Simulation summary

Compound; Space group; System; Functional; Result
Au2InSbSe4; P1; at 300 kelvin; r2SCAN+rVV10; "lattice thermal conductivity within one 100 nm grain (a) 0.34 W/(m K); lattice thermal conductivity within one 100 nm grain (b) 0.45 W/(m K); lattice thermal conductivity within one 100 nm grain (c) 0.42 W/(m K)"
scandium(III) telluride (Sc2Te3); P-31c; at 300 kelvin; r2SCAN+rVV10; "lattice thermal conductivity within one 100 nm grain (a) 2.3 W/(m K); lattice thermal conductivity within one 100 nm grain (b) 2.3 W/(m K); lattice thermal conductivity within one 100 nm grain (c) 1.7 W/(m K)"
SrCaAl2Si2N6; P1; at 600 K; r2SCAN; "lattice thermal conductivity within one 100 nm grain (a) 4.1 W/(m K); lattice thermal conductivity within one 100 nm grain (b) 4.4 W/(m K); lattice thermal conductivity within one 100 nm grain (c) 4.2 W/(m K)"
yttrium sulfide fluoride (YSF); R-3m; at 600 kelvin; r2SCAN; "lattice thermal conductivity within one 100 nm grain (a) 2.7 W/(m K); lattice thermal conductivity within one 100 nm grain (b) 2.7 W/(m K); lattice thermal conductivity within one 100 nm grain (c) 1.9 W/(m K)"
InPSe2S2; P1; at 600 kelvin; r2SCAN+rVV10; "lattice thermal conductivity within one 100 nm grain (a) 0.93 W/(m K); lattice thermal conductivity within one 100 nm grain (b) 0.92 W/(m K); lattice thermal conductivity within one 100 nm grain (c) 1.1 W/(m K)"
cesium tetrafluoroaluminate (CsAlF4); P-62m; at 300 kelvin; r2SCAN; "lattice thermal conductivity within one 100 nm grain (a) 0.51 W/(m K); lattice thermal conductivity within one 100 nm grain (b) 0.51 W/(m K); lattice thermal conductivity within one 100 nm grain (c) 4.0 W/(m K)"
CuPt2S4; P2/m; at 300 kelvin; r2SCAN; "lattice thermal conductivity within one 100 nm grain (a) 5.2 W/(m K); lattice thermal conductivity within one 100 nm grain (b) 5.0 W/(m K); lattice thermal conductivity within one 100 nm grain (c) 3.9 W/(m K)"
La3(BO3)S3; P-1; at 300 kelvin; r2SCAN; "lattice thermal conductivity within one 100 nm grain (a) 2.4 W/(m K); lattice thermal conductivity within one 100 nm grain (b) 1.6 W/(m K); lattice thermal conductivity within one 100 nm grain (c) 1.8 W/(m K)"
Ca2ZnSnO5; Cmc2_1; at 300 kelvin; r2SCAN; "lattice thermal conductivity within one 100 nm grain (a) 6.2 W/(m K); lattice thermal conductivity within one 100 nm grain (b) 2.0 W/(m K); lattice thermal conductivity within one 100 nm grain (c) 1.7 W/(m K)"
La6MnGe2S14; P3; at 300 kelvin; r2SCAN; "lattice thermal conductivity within one 100 nm grain (a) 1.1 W/(m K); lattice thermal conductivity within one 100 nm grain (b) 1.1 W/(m K); lattice thermal conductivity within one 100 nm grain (c) 1.5 W/(m K)"
lithium triniobate (LiNb3O8); P2_1/c; at 300 kelvin; r2SCAN; "lattice thermal conductivity within one 100 nm grain (a) 2.0 W/(m K); lattice thermal conductivity within one 100 nm grain (b) 2.8 W/(m K); lattice thermal conductivity within one 100 nm grain (c) 1.8 W/(m K)"
beta-Y2NCl3; C2/m; at 600 kelvin; r2SCAN; "lattice thermal conductivity within one 100 nm grain (a) 0.59 W/(m K); lattice thermal conductivity within one 100 nm grain (b) 3.1 W/(m K); lattice thermal conductivity within one 100 nm grain (c) 0.98 W/(m K)"
Sr2GaSbSe5; Cmc2_1; at 300 kelvin; r2SCAN+rVV10; "lattice thermal conductivity within one 100 nm grain (a) 1.6 W/(m K); lattice thermal conductivity within one 100 nm grain (b) 0.54 W/(m K); lattice thermal conductivity within one 100 nm grain (c) 0.67 W/(m K)"
silver zinc phosphate (AgZnPO4); P2_1/c; at 300 kelvin; r2SCAN; "lattice thermal conductivity within one 100 nm grain (a) 0.72 W/(m K); lattice thermal conductivity within one 100 nm grain (c) 0.80 W/(m K)"
Al2SbTe4; P4/nnc; at 300 kelvin; r2SCAN+rVV10; "lattice thermal conductivity within one 100 nm grain (a) 0.87 W/(m K); lattice thermal conductivity within one 100 nm grain (b) 0.87 W/(m K); lattice thermal conductivity within one 100 nm grain (c) 1.5 W/(m K)"
Ag2MgSnS4; P-42m; at 300 kelvin; r2SCAN; "lattice thermal conductivity within one 100 nm grain (a) 1.1 W/(m K); lattice thermal conductivity within one 100 nm grain (b) 1.1 W/(m K); lattice thermal conductivity within one 100 nm grain (c) 0.62 W/(m K)"
Sr(VO)2(PO4)2; Fdd2; at 600 kelvin; r2SCAN+U; "lattice thermal conductivity within one 100 nm grain (a) 2.1 W/(m K); lattice thermal conductivity within one 100 nm grain (b) 1.8 W/(m K); lattice thermal conductivity within one 100 nm grain (c) 2.6 W/(m K)"
BaSrAg2P2; P-3m1; at 300 K; r2SCAN+rVV10; "lattice thermal conductivity within one 100 nm grain (a) 3.2 W/(m K); lattice thermal conductivity within one 100 nm grain (b) 3.2 W/(m K); lattice thermal conductivity within one 100 nm grain (c) 2.1 W/(m K)"
MgNb2S4; Pnnm; at 600 kelvin; r2SCAN; "lattice thermal conductivity within one 100 nm grain (a) 5.9 W/(m K); lattice thermal conductivity within one 100 nm grain (b) 1.7 W/(m K); lattice thermal conductivity within one 100 nm grain (c) 7.4 W/(m K)"
InAlS3; Cmc2_1; at 300 kelvin; r2SCAN+rVV10; "lattice thermal conductivity within one 100 nm grain (a) 3.5 W/(m K); lattice thermal conductivity within one 100 nm grain (b) 0.54 W/(m K); lattice thermal conductivity within one 100 nm grain (c) 3.3 W/(m K)"
BeCdSi2P4; I-4; at 600 kelvin; r2SCAN; "lattice thermal conductivity within one 100 nm grain (a) 4.9 W/(m K); lattice thermal conductivity within one 100 nm grain (b) 4.9 W/(m K); lattice thermal conductivity within one 100 nm grain (c) 4.2 W/(m K)"
NiZr2S4; Cm; at 300 kelvin; r2SCAN; "lattice thermal conductivity within one 100 nm grain (a) 3.2 W/(m K); lattice thermal conductivity within one 100 nm grain (b) 7.0 W/(m K); lattice thermal conductivity within one 100 nm grain (c) 5.0 W/(m K)"
LaPtO3; Pbcm; at 600 kelvin; r2SCAN; "lattice thermal conductivity within one 100 nm grain (a) 1.4 W/(m K); lattice thermal conductivity within one 100 nm grain (b) 1.8 W/(m K); lattice thermal conductivity within one 100 nm grain (c) 2.9 W/(m K)"
LiSi2N3; Cmc2_1; at 300 kelvin; r2SCAN; "lattice thermal conductivity within one 100 nm grain (a) 23 W/(m K); lattice thermal conductivity within one 100 nm grain (b) 28 W/(m K); lattice thermal conductivity within one 100 nm grain (c) 30 W/(m K)"